First-principles data

1. intermetallic WNi2 (C2/m): HSE06 bulk modulus B_0 267 GPa
2. sodium beryllium antimonide (NaBeSb) (P63/mmc): r²SCAN bulk modulus B_0 37 GPa
3. ScSnO2 (R-3m): r2SCAN+rVV10 bulk modulus B_0 132 GPa
4. Ti4N3 (I4/mmm): r²SCAN bulk modulus B_0 247 GPa
5. intermetallic Re3CoOs (Amm2): r²SCAN bulk modulus B_0 359 GPa
6. BaMgO6Se2 (R-3): PBEsol bulk modulus B_0 61 GPa
7. Cd2SeTe (P3m1): r2SCAN+rVV10 bulk modulus B_0 47 GPa
8. Ti2MnIr2AuGa2 (Pmm2): r²SCAN bulk modulus B_0 158 GPa
9. yttrium tin antimonide (Y8Sn5Sb) (I-4): r²SCAN bulk modulus B_0 64 GPa
10. zinc nickel oxide (ZnNi4O5) (C2/m): r2SCAN+U bulk modulus B_0 209 GPa
11. magnesium cadmium zinc oxide (MgCdZn2O4) (R3m): PBEsol bulk modulus B_0 124 GPa
12. cesium cadmium telluride (Cs2Cd3Te4) (P42/mcm): r2SCAN+rVV10 bulk modulus B_0 21 GPa
13. CdLa2O2Sb2Zn (P-4m2): PBEsol bulk modulus B_0 65 GPa
14. iridium arsenide (IrAs3) (Im-3): r2SCANh bulk modulus B_0 151 GPa [measured: bulk modulus = 150 GPa (skutterudite)]
15. intermetallic MnGa (R-3m): r²SCAN bulk modulus B_0 83 GPa
16. intermetallic VMo3 (Fm-3m): PBEsol bulk modulus B_0 263 GPa